{"formula": "AuO", "sg": "P42/mmc", "xc": "DFT (PBEsol)", "conventional cell volume (Z = 2) [Å³]": 59.48}
{"formula": "cyanogen chloride", "sg": "Pmmn", "xc": "r2SCAN+D4", "conventional cell volume [Å³]": 118.7, "number of atoms in the cell": 6}
{"formula": "Y₃ScO₆", "sg": "R3̄", "xc": "DFT (PBEsol)", "conventional cell volume (hexagonal axes, 60 atoms) [Å³]": 832.4}
{"formula": "Rb₂PdO₂", "sg": "Immm", "xc": "DFT-LDA", "conventional cell volume (Z = 2) [Å³]": 167.2}
{"formula": "TiCrAl₆", "sg": "P4/mmm", "xc": "DFT (r2SCAN)", "conventional cell volume [Å³]": 121.0, "number of formula units Z": 1}
{"formula": "ZnSnS", "sg": "P3", "xc": "r2SCAN+rVV10", "conventional cell volume (72 atoms) [Å³]": 1748, "volume per atom [Å³]": 24.28}
{"formula": "SrC2", "sg": "C2/c", "xc": "DFT (r2SCAN)", "conventional cell volume [Å³]": 214.3, "number of atoms in the cell": 12}
{"formula": "ZnMoN₂", "sg": "P6₃mc", "xc": "r2SCAN+rVV10", "conventional cell volume [Å³]": 83.39, "number of atoms in the cell": 8}
{"formula": "Cd₂HfTiO₆", "sg": "R3", "xc": "hybrid DFT (HSE06)", "conventional cell volume (hexagonal axes) [Å³]": 374.6, "number of formula units Z": 3}
{"formula": "scheelite-type calcium molybdate", "sg": "I4₁/a", "xc": "PET-OMAD-S (machine-learned potential)", "conventional cell volume [Å³]": 306.2, "number of atoms in the cell": 24}
{"formula": "Ta₃Ir₄Ti", "sg": "P4/mmm", "xc": "DFT (PBEsol)", "conventional cell volume (8 atoms) [Å³]": 122.9, "volume per atom [Å³]": 15.36}
{"formula": "VSi₄", "sg": "Im3̄m", "xc": "DFT-LDA", "conventional cell volume (Z = 2) [Å³]": 153.7}
{"formula": "Ti5Fe4Au", "sg": "P4/mmm", "xc": "DFT (r2SCAN)", "conventional cell volume (10 atoms) [Å³]": 135.3}
{"formula": "La2AlRhO6", "sg": "P21/c", "xc": "r2SCAN+rVV10", "conventional cell volume [Å³]": 231.8, "number of atoms in the cell": 20}
{"formula": "(SCl₂)(PSCl₃)", "sg": "P1", "xc": "r2SCAN+D4", "conventional cell volume [Å³]": 234.8, "number of formula units Z": 1, "volume per atom [Å³]": 29.35}
{"formula": "Cs₂PtTe₃", "sg": "C2/m", "xc": "optB86b-vdW", "conventional cell volume [Å³]": 889.4, "number of formula units Z": 4}